First-principles data

Q: What does hybrid DFT (HSE06) give for Ti2N2Se [P-3m1, trigonal] (lattice parameters set to Ti2N2S values)?
A: The density of states within about 0.2 eV of the Fermi level is 0.025 states/eV per atom, the shear modulus (Hill average) is 104.6 GPa, the Young's modulus (Hill average) is 271.2 GPa, the elastic constant C11 is 339.6 GPa, the elastic constant C12 is 178.6 GPa and the elastic constant C13 is 148.3 GPa.

Task: estimate the PBEsol+SOC result for UIr3B2 [P6/mmm] (+0.5% uniaxial strain along [0001]).
Answer: density of states within about 0.2 eV of the Fermi level 1.017 states/eV per atom, largest spin moment on one atom 1.560 μB and largest orbital moment on one atom, in size 1.567 μB

Task: estimate the DFT (LDA) result for MnFeGe2 [P4/mmm] (-2.25% biaxial strain in the (100) plane, other dimensions held).
Answer: density of states within about 0.2 eV of the Fermi level 0.828 states/eV per atom, mean Fermi velocity 2.929 10⁵ m/s, spin polarisation near the Fermi level -16.49 % and largest spin moment on one atom 0.428 μB

Task: estimate the DFT (r2SCAN) result for PtPdSi4 [P4/mmm, tetragonal] (pressure: 10 GPa).
Answer: density of states within about 0.2 eV of the Fermi level 0.198 states/eV per atom

Task: estimate the rMS-RPBEl result for YBi [Pm-3m, cubic].
Answer: density of states within about 0.2 eV of the Fermi level 1.033 states/eV per atom

Q: What does r²SCAN+SOC give for TaRh2Ni [P4/mmm, tetragonal]?
A: The density of states within about 0.2 eV of the Fermi level is 0.832 states/eV per atom.

Q: What does DFT (r2SCAN) give for YRuRhAs2 [I-4m2, tetragonal]?
A: The density of states within about 0.2 eV of the Fermi level is 0.441 states/eV per atom, the Drude plasma energy (mean over directions) is 3.931 eV, the Drude plasma energy (in the basal plane) is 3.284 eV, the Drude plasma energy (along c) is 4.980 eV, the resistivity times mean free path, ρλ (mean over directions) is 16.64 10⁻¹⁶ Ω m² and the resistivity times mean free path, ρλ (in the basal plane) is 20.91 10⁻¹⁶ Ω m².

Task: estimate the HISS result for the (100) face of V5GaAl2 [I4/mmm, tetragonal] (slab thickness = 9.1 Å).
Answer: density of states within about 0.2 eV of the Fermi level 0.469 states/eV per atom

Q: What does r²SCAN+rVV10 give for Ca2Ge4AsP3 [Pm, monoclinic] (+4.5% shear, axes [010] and [001])?
A: The density of states within about 0.2 eV of the Fermi level is 0.063 states/eV per atom, the energy relative to the unstrained cell is 9.062 meV/atom and the shear stress is 3.086 GPa.

Task: estimate the hybrid DFT (HSE06) result for Hf3Zr3CoSb2 [P-62m, hexagonal].
Answer: density of states within about 0.2 eV of the Fermi level 0.475 states/eV per atom, shear modulus (Hill average) 84.71 GPa, Young's modulus (Hill average) 209.4 GPa, elastic constant C11 239.2 GPa, elastic constant C12 88.09 GPa and elastic constant C13 78.42 GPa

Q: What does SG4 give for α-VIr [Cmmm] (-1.5% uniaxial strain along [100]) (remark: doubtful: the average over energy may be far from the value at the Fermi level itself, and can even change the other way)?
A: The density of states within about 0.2 eV of the Fermi level is 0.678 states/eV per atom.

Task: estimate the HISS result for LuPb [Cmcm, orthorhombic] (lattice parameters set to ScPb values).
Answer: density of states within about 0.2 eV of the Fermi level 0.350 states/eV per atom and mean Fermi velocity 7.018 10⁵ m/s

Q: What does DFT-PBEsol give for AgCrRh2 [P4/mmm, tetragonal] (lattice parameters set to MgCrRh2 values)?
A: The density of states within about 0.2 eV of the Fermi level is 1.048 states/eV per atom, the mean Fermi velocity is 2.098 10⁵ m/s, the spin polarisation near the Fermi level is 48.29 % and the largest spin moment on one atom is 1.548 μB.

Q: What does WC give for RhNiCu2 [Fm-3m, cubic] (lattice parameters set to RhNiZn2 values)?
A: The density of states within about 0.2 eV of the Fermi level is 1.462 states/eV per atom, the mean Fermi velocity is 1.706 10⁵ m/s, the spin polarisation near the Fermi level is -65.93 % and the largest spin moment on one atom is 0.610 μB.

Q: What does optB88-vdW give for the (110) face of TaW4Ir5 [P4/mmm, tetragonal] (slab thickness = 5.9 Å)?
A: The density of states within about 0.2 eV of the Fermi level is 1.004 states/eV per atom.

Q: What does MS-B86bl give for Mg2PtRhCu4 [I4/mmm]?
A: The density of states within about 0.2 eV of the Fermi level is 0.322 states/eV per atom.

Task: estimate the DFT (r2SCAN) result for Pd (+0.75% biaxial strain parallel to (111)).
Answer: density of states within about 0.2 eV of the Fermi level 2.186 states/eV per atom, mean Fermi velocity 2.885 10⁵ m/s, energy relative to the unstrained cell 1.249 meV/atom and mean in-plane stress, positive in tension 1.793 GPa

Task: estimate the DFT-PBEsol result for VRhGa [I4mm, tetragonal].
Answer: density of states within about 0.2 eV of the Fermi level 0.809 states/eV per atom, mean Fermi velocity 2.687 10⁵ m/s, shear modulus (Hill average) 77.76 GPa, Young's modulus (Hill average) 207.0 GPa, elastic constant C11 323.6 GPa and elastic constant C12 109.4 GPa

Task: estimate the DFT (LDA) result for rock-salt ZnTe [Fm-3m, cubic].
Answer: density of states within about 0.2 eV of the Fermi level 0.542 states/eV per atom and mean Fermi velocity 6.425 10⁵ m/s

Q: What does DFT-PBEsol give for SrMgAu2Ge2 [P-3m1, trigonal]?
A: The density of states within about 0.2 eV of the Fermi level is 0.348 states/eV per atom, the shear modulus (Hill average) is 35.62 GPa, the Young's modulus (Hill average) is 91.78 GPa, the elastic constant C11 is 160.5 GPa, the elastic constant C12 is 66.47 GPa and the elastic constant C13 is 38.09 GPa.

Task: estimate the mBEEF result for ScAgZnAl [F-43m, cubic].
Answer: density of states within about 0.2 eV of the Fermi level 0.289 states/eV per atom and mean Fermi velocity 8.403 10⁵ m/s

Task: estimate the PBEsol+SOC result for Pt5Cu [P4/mmm, tetragonal].
Answer: density of states within about 0.2 eV of the Fermi level 1.420 states/eV per atom

Task: estimate the DFT (r2SCAN) result for Hf2GaC [R-3m, rhombohedral] (-1.5% uniaxial strain parallel to [11-20]).
Answer: density of states within about 0.2 eV of the Fermi level 0.256 states/eV per atom, mean Fermi velocity 6.890 10⁵ m/s, energy relative to the unstrained cell 3.131 meV/atom and uniaxial stress, positive in tension -4.173 GPa

Task: estimate the DFT-PBEsol result for FeNiAu2 [P4mm].
Answer: density of states within about 0.2 eV of the Fermi level 0.811 states/eV per atom, mean Fermi velocity 3.153 10⁵ m/s, spin polarisation near the Fermi level -64.40 %, largest spin moment on one atom 2.806 μB, magnetocrystalline anisotropy (positive for an easy axis) -0.128 meV/atom and magnetocrystalline anisotropy per volume (positive for an easy axis) -1.459 MJ/m³